DFT results

PET-OMAD-S (machine-learned potential) predicts that Ta₃Ge₅Si [C2, #5] has a unit-cell volume (Z = 2) of 280.0 Å³. PBEsol predicts that NaZr₈In₄Al₂N₄ [Pmm2, #25] has a volume of the conventional unit cell (19 atoms) of 360.1 Å³. PBEsol predicts that LiHS (lithium hydrosulfide) [Pmc2₁, #26] has a unit-cell volume (12 atoms) of 182.2 Å³ and a volume per atom of 15.18 Å³. PBE gives RuNi₃GeSi₃ [Pm, #6] a conventional cell volume of 103.7 Å³, a number of atoms in the cell of 8 and a volume per atom of 12.96 Å³.